Calculated properties

Formula; Symmetry; System; Functional; Remark; Result
Cu2MnAsO6; P1, triclinic; -; r2SCAN+U; -; enthalpy of formation -1.25 eV per atom
CaZrN2; R-3m; -; DFT (r2SCAN); -; V/N 13.3 A^3/atom
La2Te; I4/mmm, tetragonal; -; r2SCAN+rVV10; -; "mean atoms-in-molecules (AIM) charge on La 0.79 e; mean atoms-in-molecules (AIM) charge on Te -1.58 e"
VWMo4; Cmmm, orthorhombic; -; DFT (r2SCAN); -; "R at λ = 450 nm 57 %; R at λ = 550 nm 57 %; R at λ = 633 nm 59 %; R at λ = 650 nm 59 %"
Sc2NiIr; Fm-3m, cubic; -; DFT (r2SCAN); -; "first-neighbor distance r(Sc–Ir) 2.76 Å; first-neighbor distance r(Sc–Ni) 2.76 Å"
Hf2ZrTi3N6; C2/m, monoclinic; -; DFT (r2SCAN); -; "first-neighbor distance r(Ti–N) 2.15 Å; first-neighbor distance r(Hf–N) 2.22 Å; first-neighbor distance r(Zr–N) 2.25 Å"
Na3HBrCl; P21/m, monoclinic; -; r2SCAN+rVV10 shifted to the HSE06 gap; -; "long-wavelength refractive index 1.56; high-frequency relative permittivity 2.44; refractive index n (λ = 589 nm) 1.59; zero-frequency electronic birefringence Δn(0) 0.013; optical anisotropy Δn (589 nm) 0.016; constringence 31"
(001)-oriented Ag4Cu surface; Cmcm, orthorhombic; 6.0 Å thick film; DFT (PBEsol); -; specific surface energy 1.19 J/m2
In5Al2P7; R3m, rhombohedral; -; DFT (PBEsol); -; bulk modulus B 72 GPa
Rb2AgAs3Se6; P21/c, monoclinic; Vac(As) defect, crystallographic site 4e, x/a = 0.39, y/b = 0.16, z/c = 0.51; r2SCAN+rVV10 with HSE06 band edges; further charges may be stable; "(−/+) level relative to the valence band maximum 0.86 eV; (−/+) level's depth below the conduction band minimum 1.28 eV; (3−/−) level relative to the valence band maximum 1.41 eV; (3−/−) level's depth below the conduction band minimum 0.73 eV"
MoRu; Pm-3m, cubic; -; optB86b-vdW+SOC; -; "density of electronic states g(E) within roughly 0.2 eV on either side of the Fermi level 2.097 states/eV per atom; largest local spin magnetic moment μ_spin 0.250 μ_B; maximum absolute local orbital moment 0.005 μ_B"
Gd2Mn2O7; Cmc21, orthorhombic; -; r2SCAN+U; -; enthalpy of formation -2.76 eV per atom